nickel monoaluminide (110)/Ta$_{2}$Ni(101)
functional: r2SCAN+rVV10
ideal work of separation: 4.09 J m⁻²
shortest nearest-neighbour distance across the interface: 2.42 Å
ΔΦ (NiAl relative to Ta$_{2}$Ni): 0.490 eV

BiGaO$_{3}$ (Cm)
functional: SevenNet-0+D3(BJ) (machine-learned potential)
mean atomic volume: 13.2 Å³/atom